Computed values

crystal	symmetry	case	theory	energy relative to the unstrained cell [meV/atom]	mean in-plane stress, positive in tension [GPa]
Sn4SiCGe4	P1	+0.5% biaxial strain in the (001) plane	optPBE-vdW	0.390	0.563
KTlInTiCl6	R3	+2% biaxial strain in the (11-20) plane	MACE-MPA-0 (machine-learned potential)	1.488	0.367